DFT results

- monoclinic hydrogen iodide (HI) (C2/c): r2SCAN+rVV10 cohesive energy 1.89 eV/atom, density ρ 3.82 g/cc, formation energy per atom including spin-orbit coupling 0.021 eV/atom [lab value: HI (phase not stated): density 3.58 g/cm³ (corrected to 0 K)]
- monoclinic Ag2HgSiSe3S (Cm): r2SCAN+rVV10 bulk modulus B 46 GPa
- NbVCSe2 (P3m1): r2SCAN+rVV10 absorption cross section per unit volume of a small sphere in water from 400 to 700 nm 12 μm²/μm³, absorption cross section per unit volume of a small sphere in water from 700 to 1350 nm 5.0 μm²/μm³
- cooperite (platinum(II) sulfide): PET-MAD-S 1.6 (machine-learned potential) (remark: without LO-TO splitting) highest optical phonon frequency at Γ 478 cm-1
- rhombohedral Ba3AgPuS6 (R-3c): r2SCAN+rVV10 calculated smallest direct gap 0.62 eV, calculated E_g^SOC 0.66 eV
- tetragonal Pd4Cu5Au (P4/mmm): DFT-r2SCAN CIELAB lightness L* 82, redness (a*) 1, b* value 5, CIELAB chroma C* 5
- orthorhombic Ba6Sb2N (Cmce): r2SCAN+rVV10 mean atomic volume 40.6 A^3/atom
- tetragonal Cs2Rb5O2Br3 (I4/mmm): r2SCAN+rVV10 m_e* in the ab plane 0.38 m_e, electron mass parallel to the c-axis 0.42 m_e
- tetragonal Li2UPuN4 (I-4m2): DFT-r2SCAN n(Pu 5f) per atom summed over filled states 4.9, centre of gravity of the occupied Pu 5f states with respect to the top of the valence band -1.30 eV, n(N 2p) per atom summed over filled states 3.8, centre of gravity of the occupied N 2p states with respect to the top of the valence band -2.67 eV
- cubic MgZrRhGa (F-43m): DFT-r2SCAN n(Zr 4d) per atom summed over filled states 3.3, occupied Zr 4d band center relative to the Fermi level -2.21 eV, n(Rh 4d) per atom summed over filled states 8.4, occupied Rh 4d band center relative to the Fermi level -2.47 eV, n(Ga 4s) per atom summed over filled states 1.3, occupied Ga 4s band center relative to the Fermi level -6.84 eV
- Y2ScRhGa3Sn2 (Amm2): DFT-r2SCAN Drude plasma frequency 2.96 eV, rms Fermi velocity ⟨v_F²⟩^(1/2) 4.37 ×10⁵ m/s, ρ_0 × λ 26.3 ×10⁻¹⁶ Ω m², smallest intraband plasma frequency 2.85 eV, highest plasma frequency ω_p in any direction 3.09 eV, product of bulk resistivity and mean free path (ρ_0λ) along the optimal axis 22.2 ×10⁻¹⁶ Ω m²
- ZrRu6Al5 (Immm): DFT-r2SCAN (remark: metallic, and in good metals electrons carry most of the heat) bulk modulus divided by modulus of rigidity 2.06, compressional wave velocity 6.53 km s⁻¹, transverse sound velocity 3.54 km s⁻¹, average speed of sound 3.96 km s⁻¹, θ_D 489 K, minimal lattice thermal conductivity (k_min) 1.3 W/(m·K)
- YSe2 (P21/c), (100) surface, ending in Se over Y: DFT-r2SCAN calculated electronic band gap of the surface 0.29 eV
- cubic Rh3Bi (Pm-3m): DFT-r2SCAN real permittivity ε′ at 633 nm 20, ε″(633 nm) 58
- BeAg2GeTe3Se (P1): DFT-HSE06 calculated min. direct gap 1.324 eV, harmonic mean of the directional hole effective masses 0.246 m_e
- rhombohedral potassium magnesium carbonate (K2Mg(CO3)2) (R-3m): DFT-PBEsol modulus of elasticity in shear (isotropic) 26.9 GPa, polycrystalline elastic modulus E 70.0 GPa, orientation-averaged Poisson's ratio 0.299, elastic stiffness constant C11 166 GPa, elastic stiffness constant C12 51.8 GPa, elastic stiffness constant C13 27.1 GPa
- La4Sc (I4/mmm): DFT-r2SCAN Drude plasma frequency 3.36 eV, rms Fermi velocity ⟨v_F²⟩^(1/2) 3.65 ×10⁵ m/s, ρ_0 × λ 16.9 ×10⁻¹⁶ Ω m², smallest intraband plasma frequency 2.35 eV, highest plasma frequency ω_p in any direction 3.77 eV, product of bulk resistivity and mean free path (ρ_0λ) along the optimal axis 13.7 ×10⁻¹⁶ Ω m²
- Sr3BiAs (Pmmn), electrons: HSE06+SOC peak thermoelectric power factor per relaxation time at 300 K for a thermopower magnitude of 100 μV/K or more 4.7 ×10¹⁰ W/(m K² s)
- trigonal RbKPuF6 (P-31c): r2SCAN+U heat of formation -3.50 eV/atom
- trigonal tin dioxide (SnO2) (P-3m1), ultrathin sheet, 1-layer-thick film: optB88-vdW conduction band minimum below the vacuum level 6.06 eV [lab value: SnO2 (P42/mnm): surface electron affinity 4.9 eV]
- In2Sn3Si2 (Pm): DFT-r2SCAN heat of formation 0.08 eV/atom
- orthorhombic Mg2CoGa3 (Cmcm): DFT-r2SCAN PDOS(E_F) of cobalt 3d orbitals per eV per atom of Co 1.01, PDOS(E_F) of gallium 4s orbitals per eV per atom of Ga 0.045, PDOS(E_F) of gallium 4p orbitals per eV per atom of Ga 0.24
- pyrite-type iron diselenide: DFT-r2SCAN elastic constant C11 308 GPa, elastic constant C12 32.0 GPa, elastic constant C44 91.7 GPa
- monoclinic Ca3Hf2TiAs6 (C2/m): DFT-r2SCAN mean atomic volume 22.3 A^3/atom